Calculated properties

Compound	Symmetry	Functional	Result	experiment
Mn2TiSi	#123	r2SCAN	modulus of elasticity in shear 82 GPa	-
YNiRh4Ga2	#123	r2SCAN	modulus of elasticity in shear 69.7 GPa; elastic modulus 185 GPa; Poisson's ratio ν 0.33; ρ_calc 9.89 g cm⁻³; hydrostatic bulk modulus 180 GPa; universal anisotropy 0.09	-
Ti6VRh5	#65	r2SCAN	modulus of elasticity in shear 59.3 GPa; elastic modulus 162 GPa; Poisson's ratio ν 0.36; ρ_calc 8.07 g cm⁻³; hydrostatic bulk modulus 198 GPa; universal anisotropy 0.23	-
Tm2Ni2Al	#71	r2SCAN	modulus of elasticity in shear 42.4 GPa; elastic modulus 112 GPa; Poisson's ratio ν 0.32; ρ_calc 9.00 g cm⁻³; hydrostatic bulk modulus 103 GPa; universal anisotropy 0.62	-
Sc3Ni2In	#123	r2SCAN	modulus of elasticity in shear 42.0 GPa; elastic modulus 110 GPa; Poisson's ratio ν 0.31; ρ_calc 5.69 g cm⁻³; hydrostatic bulk modulus 95.8 GPa; universal anisotropy 0.55	-
LaSeCl	#62	r2SCAN+rVV10	modulus of elasticity in shear 34.5 GPa; elastic modulus 89.1 GPa; Poisson's ratio ν 0.29; ρ_calc 5.59 g cm⁻³; hydrostatic bulk modulus 71.0 GPa; universal anisotropy 0.16	-
CoSn(SO4)2	#2	r2SCAN+U	modulus of elasticity in shear 29.7 GPa; elastic modulus 76.4 GPa; Poisson's ratio ν 0.29; ρ_calc 3.92 g cm⁻³; hydrostatic bulk modulus 52.5 GPa; universal anisotropy 0.91	-
TaCrAl	#38	r2SCAN	modulus of elasticity in shear 104 GPa; elastic modulus 260 GPa; Poisson's ratio ν 0.25; ρ_calc 9.76 g cm⁻³; hydrostatic bulk modulus 172 GPa; universal anisotropy 0.22	-
LaIr2GaSi	#129	r2SCAN	modulus of elasticity in shear 50.7 GPa; elastic modulus 138 GPa; Poisson's ratio ν 0.36; ρ_calc 11.4 g cm⁻³; hydrostatic bulk modulus 163 GPa; universal anisotropy 0.80	-
Ba2Pd6GeAs	#166	r2SCAN	modulus of elasticity in shear 24.1 GPa; elastic modulus 66.5 GPa; Poisson's ratio ν 0.38; ρ_calc 8.09 g cm⁻³; hydrostatic bulk modulus 91.5 GPa; universal anisotropy 1.2	-
HfTi2Mn	#71	r2SCAN	modulus of elasticity in shear 73.6 GPa; elastic modulus 188 GPa; Poisson's ratio ν 0.28; ρ_calc 8.31 g cm⁻³; hydrostatic bulk modulus 140 GPa; universal anisotropy 0.22	-
Mg5In3	#69	r2SCAN	modulus of elasticity in shear 21.8 GPa; elastic modulus 56.5 GPa; Poisson's ratio ν 0.30; ρ_calc 4.29 g cm⁻³; hydrostatic bulk modulus 46.3 GPa; universal anisotropy 0.21	-
Ti3NbMn	C2/m	r2SCAN	modulus of elasticity in shear 49.8 GPa; elastic modulus 134 GPa; Poisson's ratio ν 0.35; ρ_calc 6.14 g cm⁻³; hydrostatic bulk modulus 144 GPa; universal anisotropy 0.38	-
rock-salt HfN	-	r2SCAN	modulus of elasticity in shear 164 GPa; elastic modulus 413 GPa	shear modulus = 202 GPa (cubic), Young's modulus = 464 GPa (NaCl type)
La2NiPdGe2	#187	r2SCAN	modulus of elasticity in shear 28.6 GPa; elastic modulus 77.8 GPa; Poisson's ratio ν 0.36; ρ_calc 7.31 g cm⁻³; hydrostatic bulk modulus 88.7 GPa; universal anisotropy 0.22	-
CuCN2	#63	r2SCAN	modulus of elasticity in shear 24.2 GPa; elastic modulus 63.3 GPa; Poisson's ratio ν 0.31; ρ_calc 3.92 g cm⁻³; hydrostatic bulk modulus 38.5 GPa; universal anisotropy 10	-
FeInO3	#160	r2SCAN+U	modulus of elasticity in shear 72 GPa; elastic modulus 191 GPa	-
LaGa4	I4/mmm	r2SCAN	modulus of elasticity in shear 21.4 GPa; elastic modulus 58.4 GPa; Poisson's ratio ν 0.37; ρ_calc 6.78 g cm⁻³; hydrostatic bulk modulus 72.2 GPa; universal anisotropy 14	-
AgInSiSe4	#82	r2SCAN+rVV10	modulus of elasticity in shear 19.1 GPa; elastic modulus 49.2 GPa; Poisson's ratio ν 0.29; ρ_calc 5.30 g cm⁻³; hydrostatic bulk modulus 38.2 GPa; universal anisotropy 0.92	-
SnSiAs2	#160	r2SCAN+rVV10	modulus of elasticity in shear 22 GPa; elastic modulus 55 GPa	-
Ag2AuGe2Si3P6	#8	r2SCAN	modulus of elasticity in shear 33 GPa; elastic modulus 88 GPa	-
RbErS2	#166	r2SCAN+rVV10	modulus of elasticity in shear 32 GPa; elastic modulus 79 GPa	-
TaCo5	#65	r2SCAN	modulus of elasticity in shear 104 GPa; elastic modulus 271 GPa; Poisson's ratio ν 0.30; ρ_calc 11.3 g cm⁻³; hydrostatic bulk modulus 228 GPa; universal anisotropy 1.3	-
ZrRu3B2	#191	r2SCAN	modulus of elasticity in shear 120 GPa; elastic modulus 313 GPa; Poisson's ratio ν 0.30; ρ_calc 9.16 g cm⁻³; hydrostatic bulk modulus 267 GPa	-